Formula	Symmetry	Functional	Lowest zone-centre optic mode frequency (negative when imaginary) [cm⁻¹]
PbGe2	Imm2	MACE-MPA-0 (machine-learned potential)	42.25